First-principles data

1. In3GaO6 (R3), temperature: 300, carriers: electrons, doping: 19: DFT-r2SCAN AMSET-calculated n-type mobility at 300 K along the axis with the second-highest mobility 395 cm²/(V s), relative contribution of polar optical phonons to electron scattering in the pure crystal at 300 K 93 %, electron POP scattering rate at 300 K (undoped crystal) 20.1 per ps, electron mobility at n = 10¹⁹ cm⁻³ and 300 K (AMSET) 243 cm²/(V s), electron conductivity σn at 300 K (10¹⁹ electrons/cm³, AMSET) 389 S/cm, peak n-type thermoelectric power factor S²σ at 300 K along the most favorable axis, from AMSET 3.7 μW/(cm K²)